Task: estimate the r2SCAN+rVV10 result for monoclinic Ba3 P4 Si2 (C2/c, no. 15) (T/K = 600).
Answer: third-order force as a percentage of the second-order force for classical thermal displacements 28, 100 × τ_4ph⁻¹/τ_total⁻¹ for heat-carrying modes 20 and off-diagonal contribution to lattice thermal conductivity in percent 26

Q: What does r²SCAN give for K2Mg2Si2O7 (P-31m) (at 300 K)?
A: The third-order force as a percentage of the second-order force for classical thermal displacements is 14, the 100 × τ_4ph⁻¹/τ_total⁻¹ for heat-carrying modes is 7 and the off-diagonal contribution to lattice thermal conductivity in percent is 6.

Task: estimate the r2SCAN+rVV10 result for trigonal Ca1 I2 (P3̄m1, no. 164) (T/K = 300).
Answer: third-order force as a percentage of the second-order force for classical thermal displacements 25, 100 × τ_4ph⁻¹/τ_total⁻¹ for heat-carrying modes 17 and off-diagonal contribution to lattice thermal conductivity in percent 2

Task: estimate the r²SCAN result for Cu2ZnSiSe2S2 (Fmm2) (at 600 K).
Answer: third-order force as a percentage of the second-order force for classical thermal displacements 28, 100 × τ_4ph⁻¹/τ_total⁻¹ for heat-carrying modes 25 and off-diagonal contribution to lattice thermal conductivity in percent 7

Q: What does r²SCAN give for tetragonal Bi1 O8 V2 Y1 (I4̄m2, no. 119) (T/K = 300)?
A: The third-order force as a percentage of the second-order force for classical thermal displacements is 14, the 100 × τ_4ph⁻¹/τ_total⁻¹ for heat-carrying modes is 11 and the off-diagonal contribution to lattice thermal conductivity in percent is 11.

Task: estimate the r2SCAN+rVV10 result for orthorhombic Al2 Se4 Sr1 (Cccm, no. 66) (T/K = 600).
Answer: third-order force as a percentage of the second-order force for classical thermal displacements 24, 100 × τ_4ph⁻¹/τ_total⁻¹ for heat-carrying modes 13 and off-diagonal contribution to lattice thermal conductivity in percent 12

Q: What does r²SCAN give for CuMn4AlSe8 (F-43m) (at 300 K)?
A: The third-order force as a percentage of the second-order force for classical thermal displacements is 23, the 100 × τ_4ph⁻¹/τ_total⁻¹ for heat-carrying modes is 8 and the off-diagonal contribution to lattice thermal conductivity in percent is 4.

Q: What does r2SCAN+rVV10 give for CaYAgTe3 (Pnma) (at 300 K)?
A: The third-order force as a percentage of the second-order force for classical thermal displacements is 22, the 100 × τ_4ph⁻¹/τ_total⁻¹ for heat-carrying modes is 7 and the off-diagonal contribution to lattice thermal conductivity in percent is 13.

Task: estimate the r²SCAN result for rhombohedral B6 Ba7 O18 Ti1 (R3̄, no. 148) (T/K = 600).
Answer: third-order force as a percentage of the second-order force for classical thermal displacements 20, 100 × τ_4ph⁻¹/τ_total⁻¹ for heat-carrying modes 20 and off-diagonal contribution to lattice thermal conductivity in percent 57

Task: estimate the r²SCAN result for trigonal N1 O1 P1 Th2 (P3m1, no. 156) (T/K = 600).
Answer: third-order force as a percentage of the second-order force for classical thermal displacements 17, 100 × τ_4ph⁻¹/τ_total⁻¹ for heat-carrying modes 8 and off-diagonal contribution to lattice thermal conductivity in percent 2

Q: What does r²SCAN give for monoclinic Cl4 S1 Sm2 (C2/c, no. 15) (T/K = 300)?
A: The third-order force as a percentage of the second-order force for classical thermal displacements is 18, the 100 × τ_4ph⁻¹/τ_total⁻¹ for heat-carrying modes is 14 and the off-diagonal contribution to lattice thermal conductivity in percent is 18.

Task: estimate the r²SCAN result for BaLa2PtO5 (P4/mbm) (at 600 K).
Answer: third-order force as a percentage of the second-order force for classical thermal displacements 23, 100 × τ_4ph⁻¹/τ_total⁻¹ for heat-carrying modes 19 and off-diagonal contribution to lattice thermal conductivity in percent 37

Q: What does r2SCAN+rVV10 give for trigonal Bi4 Pb1 Te7 (P3̄m1, no. 164) (T/K = 300)?
A: The third-order force as a percentage of the second-order force for classical thermal displacements is 22, the 100 × τ_4ph⁻¹/τ_total⁻¹ for heat-carrying modes is 8 and the off-diagonal contribution to lattice thermal conductivity in percent is 13.

Q: What does r²SCAN give for α-Fe₆Ga₅ (T/K = 600)?
A: The third-order force as a percentage of the second-order force for classical thermal displacements is 24, the 100 × τ_4ph⁻¹/τ_total⁻¹ for heat-carrying modes is 13 and the off-diagonal contribution to lattice thermal conductivity in percent is 42.

Task: estimate the r2SCAN+U result for Co3(BO3)2 (Pnnm) (at 300 K).
Answer: third-order force as a percentage of the second-order force for classical thermal displacements 14, 100 × τ_4ph⁻¹/τ_total⁻¹ for heat-carrying modes 5 and off-diagonal contribution to lattice thermal conductivity in percent 6

Q: What does r²SCAN give for Ag3CuF8 (R-3m) (at 300 K)?
A: The third-order force as a percentage of the second-order force for classical thermal displacements is 23, the 100 × τ_4ph⁻¹/τ_total⁻¹ for heat-carrying modes is 16 and the off-diagonal contribution to lattice thermal conductivity in percent is 19.

Task: estimate the r2SCAN+rVV10 result for monoclinic Ir1 S4 Sb1 (C2/m, no. 12) (T/K = 300).
Answer: third-order force as a percentage of the second-order force for classical thermal displacements 13, 100 × τ_4ph⁻¹/τ_total⁻¹ for heat-carrying modes 4 and off-diagonal contribution to lattice thermal conductivity in percent 0.00

Task: estimate the r2SCAN+rVV10 result for orthorhombic S1 Si1 (Cmc2₁, no. 36) (T/K = 300).
Answer: third-order force as a percentage of the second-order force for classical thermal displacements 15, 100 × τ_4ph⁻¹/τ_total⁻¹ for heat-carrying modes 22 and off-diagonal contribution to lattice thermal conductivity in percent 1

Q: What does r²SCAN give for scheelite-type BaWO₄ (T/K = 600)?
A: The third-order force as a percentage of the second-order force for classical thermal displacements is 21, the 100 × τ_4ph⁻¹/τ_total⁻¹ for heat-carrying modes is 17 and the off-diagonal contribution to lattice thermal conductivity in percent is 23.

Task: estimate the r²SCAN result for Ca3Ga2P4 (C2/c) (at 300 K).
Answer: third-order force as a percentage of the second-order force for classical thermal displacements 18, 100 × τ_4ph⁻¹/τ_total⁻¹ for heat-carrying modes 17 and off-diagonal contribution to lattice thermal conductivity in percent 14

Task: estimate the r2SCAN+rVV10 result for monoclinic As1 Ba2 P1 (Cm, no. 8) (T/K = 600).
Answer: third-order force as a percentage of the second-order force for classical thermal displacements 30, 100 × τ_4ph⁻¹/τ_total⁻¹ for heat-carrying modes 14 and off-diagonal contribution to lattice thermal conductivity in percent 7

Q: What does r²SCAN give for trigonal O6 Pd1 Te1 Zn1 (P3̄1c, no. 163) (T/K = 600)?
A: The third-order force as a percentage of the second-order force for classical thermal displacements is 18, the 100 × τ_4ph⁻¹/τ_total⁻¹ for heat-carrying modes is 16 and the off-diagonal contribution to lattice thermal conductivity in percent is 11.

Q: What does r²SCAN give for monoclinic Cd1 Mg5 O6 (C2/m, no. 12) (T/K = 300)?
A: The third-order force as a percentage of the second-order force for classical thermal displacements is 14 and the 100 × τ_4ph⁻¹/τ_total⁻¹ for heat-carrying modes is 7.

Q: What does r2SCAN+U give for NiHfF6 (R-3) (at 600 K)?
A: The third-order force as a percentage of the second-order force for classical thermal displacements is 28, the 100 × τ_4ph⁻¹/τ_total⁻¹ for heat-carrying modes is 25 and the off-diagonal contribution to lattice thermal conductivity in percent is 22.

Q: What does r2SCAN+rVV10 give for orthorhombic As1 Ca2 Mg1 Sb1 (Cmc2₁, no. 36) (T/K = 300)?
A: The third-order force as a percentage of the second-order force for classical thermal displacements is 18, the 100 × τ_4ph⁻¹/τ_total⁻¹ for heat-carrying modes is 4 and the off-diagonal contribution to lattice thermal conductivity in percent is 4.

Q: What does r2SCAN+U give for tetragonal Co1 Mn1 O6 Te1 (P4₂nm, no. 102) (T/K = 600)?
A: The third-order force as a percentage of the second-order force for classical thermal displacements is 19, the 100 × τ_4ph⁻¹/τ_total⁻¹ for heat-carrying modes is 5 and the off-diagonal contribution to lattice thermal conductivity in percent is 5.

Task: estimate the r2SCAN+U result for Co(VO)2(PO4)2·4H2O (P-1) (at 300 K).
Answer: third-order force as a percentage of the second-order force for classical thermal displacements 16

Task: estimate the r2SCAN+U result for triclinic Cr1 O7 P2 Zn1 (P1̄, no. 2) (T/K = 600).
Answer: third-order force as a percentage of the second-order force for classical thermal displacements 18, 100 × τ_4ph⁻¹/τ_total⁻¹ for heat-carrying modes 26 and off-diagonal contribution to lattice thermal conductivity in percent 43

Q: What does r²SCAN give for monoclinic Ba2 N3 Ta1 (C2/c, no. 15) (T/K = 300)?
A: The third-order force as a percentage of the second-order force for classical thermal displacements is 15, the 100 × τ_4ph⁻¹/τ_total⁻¹ for heat-carrying modes is 10 and the off-diagonal contribution to lattice thermal conductivity in percent is 17.

Task: estimate the r2SCAN+rVV10 result for rhombohedral O3 Pb1 Zr1 (R3̄, no. 148) (T/K = 300).
Answer: third-order force as a percentage of the second-order force for classical thermal displacements 16, 100 × τ_4ph⁻¹/τ_total⁻¹ for heat-carrying modes 5 and off-diagonal contribution to lattice thermal conductivity in percent 6

Task: estimate the r2SCAN+U result for monoclinic Ni1 O6 Rh1 Y2 (P2₁/c, no. 14) (T/K = 300).
Answer: third-order force as a percentage of the second-order force for classical thermal displacements 16, 100 × τ_4ph⁻¹/τ_total⁻¹ for heat-carrying modes 10 and off-diagonal contribution to lattice thermal conductivity in percent 7

Task: estimate the r²SCAN result for hexagonal Ba3 C3 Ir1 N3 (P6₃/m, no. 176) (T/K = 300).
Answer: third-order force as a percentage of the second-order force for classical thermal displacements 18